rhombohedral Mg5SiSb2 in R-3m, temperature: 300, doping: 20 by a constant relaxation time in r²SCAN with spin-orbit coupling -> Seebeck coefficient with 10²⁰ electrons per cm³ at 300 K from the bands alone -81 μV/K, Seebeck coefficient with 10²⁰ holes per cm³ at 300 K from the bands alone 67 μV/K
trigonal KLiHg2As2 in P-3m1, temperature: 300, doping: 20 by a constant relaxation time in r²SCAN with spin-orbit coupling -> Seebeck coefficient with 10²⁰ electrons per cm³ at 300 K from the bands alone -46 μV/K, Seebeck coefficient with 10²⁰ holes per cm³ at 300 K from the bands alone 41 μV/K